First-principles data

| Formula | Space group | Functional | Result |
|---|---|---|---|
| SrEuGa8 | C2/m | PBEsol | unit cell volume (Z = 2) 401.5 Å³ |
| Ca3TaN3 | Cmcm | r²SCAN | unit-cell volume 477.7 Å³; number of atoms in the cell 28 |
| A15 V3Pd | Pm-3n | PBEsol | unit cell volume (8 atoms) 107.2 Å³ |
| Y3ErNi4Sb4 | P-43m | MACE-MPA-0 (machine-learned potential) | volume of the unit cell (Z = 1) 258.1 Å³ |
| Ba3Mo2O5Cl2 | I4/mmm | HSE06 | cell volume V (24 atoms) 427.2 Å³ |
| orthorhombic TiNiSi | - | MACE-MPA-0 (machine-learned potential) | cell volume 159.2 Å³; number of atoms in the cell 12 |
| Ga3SbAs2 | P3m1 | PBEsol | unit-cell volume (Z = 1) 148.0 Å³ |
| TaSbO5 | Cmcm | PBE | cell volume 399.8 Å³; number of atoms in the cell 28 |
| BaZn(CN)4 | P2/c | r²SCAN | volume of the conventional unit cell (Z = 2) 400.4 Å³ |
| InAl2AsSb2 | Imm2 | r²SCAN | unit cell volume 347.0 Å³; number of atoms in the cell 12 |
| CaTl2I4 | C2/m | SevenNet-l3i5 (machine-learned potential) | cell volume V 606.3 Å³; number of formula units Z 2 |
| TiIr2In | P4/mmm | r²SCAN | unit cell volume 63.13 Å³; number of atoms in the cell 4 |
| anatase-type SnO2 | I41/amd | CHGNet 0.3.0 (machine-learned potential) | unit cell volume (12 atoms) 171.8 Å³ |
| In3GaTe4 | P3m1 | PET-OMAD-S+D3(BJ) (machine-learned potential) | volume of the conventional unit cell 250.9 Å³; number of formula units Z 1 |
| MnP-type IrSi | Pnma | PET-MAD-S 1.6 (machine-learned potential) | unit-cell volume (8 atoms) 115.2 Å³ |
| InAlPAs | P3m1 | PBE | cell volume 99.50 Å³; number of formula units Z 1 |